Calculated properties

When the Sm-Ir-Sn compound SmIr2Sn2 (I4/mmm) is calculated with HSE06, the density of states N(E) averaged over approximately E_F ± 0.2 eV is 0.303 states/eV per atom, the degree of spin polarisation around E_F is 22.89 % and the highest spin magnetic moment among all atomic sites is 5.904 μB.